Calculated properties

Within HSE06, Cu2Al2SeS3 (C2) is found to have a mean distance from the Cu site to its 4 nearest neighbours of 2.364 Å.